{"compound": "C3Si2Ti", "space_group": "I-4m2", "system": "+1% (001) biaxial strain", "method": "PBEsol", "longitudinal sound speed in the polycrystalline material [km/s]": 9.438, "transverse elastic wave velocity in the polycrystal [km/s]": 4.994, "Debye characteristic temperature from elastic data [K]": 740.3}
{"compound": "NaLiTa2S4", "space_group": "P-3m1", "system": "temperature: 300", "method": "Boltzmann equation in PET-MAD, on a structure that the potential relaxed and DFT didn't", "coherence fraction κC/κL at 300 K (MLIP, BTE) [%]": 2, "MLIP-BTE ratio of four-phonon to total scattering for heat-conducting modes at T = 300 K [%]": 13, "κ-weighted median phonon MFP (MLIP, BTE, 300 K) [nm]": 33.9}